Simulation summary

Calculations on Sr5Al5Sn (#187) with r2SCAN yield a states at the Fermi level per eV per atom of its element (Sr 4d) of 0.30, a states at the Fermi level per eV per atom of its element (Al 3p) of 0.32, a states at the Fermi level per eV per atom of its element (Sn 5s) of 0.009 and a states at the Fermi level per eV per atom of its element (Sn 5p) of 0.36.

Calculations on calcite-type scandium borate with AFQMC on cohesion (with the RPA's size correction) yield a cohesive energy by AFQMC of 6.971 eV per atom and a share of the cohesive energy that comes from correlation of 27 %.

Calculations on AgTaO(SeO3)2 (#63) with r2SCAN+rVV10 yield a nearest neighbours (Se–O) of 1.66 Å, a nearest neighbours (Ta–O) of 1.93 Å and a nearest neighbours (Ag–O) of 2.42 Å.

Calculations on LaOF(101)/Ir(111) with r2SCAN+rVV10 (remark: an idealized interface; this method failed its lab check) yield an inverse interface capacitance with relaxed ions of -0.5 m²/F and an added equivalent oxide thickness with relaxed ions of -0.2 Å.

Calculations on Hf5Co3 (#123) with r2SCAN yield a lowest optical phonon at the zone centre (negative if imaginary) of 49.90 cm⁻¹.

With r2SCAN, we obtain for tungsten tetraboride (WB4) (#194) an elastic constant C33 of 1019 GPa, an elastic constant C44 of 175 GPa and an elastic constant C66 of 232 GPa.

Calculations on SrMg2ReN4 (Pmn21) with r2SCAN yield a formation energy of -0.81 eV per atom.

With r2SCAN, we obtain for AcScWO6 (#163) an electrons per atom (filled shells, Sc 3d) of 1.2, a band centre from the valence band top (filled shells, Sc 3d) of -2.44 eV, an electrons per atom (filled shells, Ac 6d) of 0.9, a band centre from the valence band top (filled shells, Ac 6d) of -2.63 eV, an electrons per atom (filled shells, Ac 5f) of 0.4 and a band centre from the valence band top (filled shells, Ac 5f) of -1.91 eV.